DFT results

MgTe2O5 (space group Pbcn) was studied in r2SCANh, where its optical permittivity ε_opt equals 3.95, its frequency of the lowest Γ-point optical mode equals 41 cm-1 and its highest Γ-point phonon frequency including LO–TO splitting equals 833 cm-1. LaOSe (space group Cmce) was studied in DFT-HSE06, where its optical permittivity ε_opt equals 6.16, its refraction index equals 2.48, its linear birefringence equals 0.470, its reflectance in the transparent region below the gap equals 0.181 and its electronic polarizability volume equals 9.51 Å³ per formula unit. Y3BiO6 (space group Cmc21) was studied in DFT-HSE06, where its optical permittivity ε_opt equals 4.47, its refraction index equals 2.11, its linear birefringence equals 0.119, its reflectance in the transparent region below the gap equals 0.128 and its electronic polarizability volume equals 18.5 Å³ per formula unit. chalcopyrite CuGaS2 (space group I-42d) was studied in DFT-HSE06, where its optical permittivity ε_opt equals 6.47, its refraction index equals 2.54, its linear birefringence equals 0.001, its reflectance in the transparent region below the gap equals 0.190 and its electronic polarizability volume equals 11.5 Å³ per formula unit. Experimentally, CuGaS2 (I-42d) has an electronic permittivity of 6.15 (298 K), a refractive index of 2.67 (chalcopyrite) and a size of the birefringence of 0.0057 (ne < no). CoAlCr4S8 (space group F-43m) was studied in r2SCAN and HSE06, where its optical permittivity ε_opt equals 9.41, its ionic dielectric constant equals 2.72, its refraction index equals 3.07, its linear birefringence equals 0.000, its reflectance in the transparent region below the gap equals 0.258 and its electronic polarizability volume equals 43.2 Å³ per formula unit. Within DFT-HSE06, Gd2Zn(SO4)2(TeO3)2 (space group P-1) is found to have an optical permittivity ε_opt of 3.19, a refraction index of 1.79, a linear birefringence of 0.099, a reflectance in the transparent region below the gap of 0.079 and an electronic polarizability volume of 29.4 Å³ per formula unit. Within r2SCAN+U+rVV10 and HSE06, RbCrCl3 (space group C2/c) is found to have an optical permittivity ε_opt of 2.87, an ionic dielectric constant of 3.82, a refraction index of 1.69, a linear birefringence of 0.084, a reflectance in the transparent region below the gap of 0.066 and an electronic polarizability volume of 11.9 Å³ per formula unit. magnesium niobate (MgNb2O6) (space group P42/mnm) was studied in DFT-HSE06, where its optical permittivity ε_opt equals 4.94, its refraction index equals 2.22, its linear birefringence equals 0.098, its reflectance in the transparent region below the gap equals 0.144 and its electronic polarizability volume equals 13.9 Å³ per formula unit.